Simulation summary

Fe7Pt3PdNi3 [P4mm]; PET-OMat-S (machine-learned potential); unit cell volume (Z = 1) 176.3 Å³
CsCl-type SiCo [Pm-3m]; MACE-MPA-0 (machine-learned potential); volume of the conventional unit cell 20.81 Å³; number of atoms in the cell 2
SrCaAg2O4 [C2/c]; DFT (PBEsol); volume of the conventional unit cell (32 atoms) 452.6 Å³
tetragonal F2Zn; DFT (r2SCAN); cell volume (6 atoms) 69.17 Å³
SrDyAuTe3 [Pnma]; r2SCAN+rVV10; volume of the unit cell (Z = 4) 722.6 Å³; volume per atom 30.11 Å³
Hf2Li4N5Sc [P2_1/c]; DFT (r2SCAN); unit cell volume 486.7 Å³; number of atoms in the cell 48
C3TaTiW [I4mm]; DFT (PBEsol); cell volume (Z = 2) 124.4 Å³
C7H7ClO4 [P-1]; r2SCAN+rVV10; unit cell volume (Z = 2) 372.8 Å³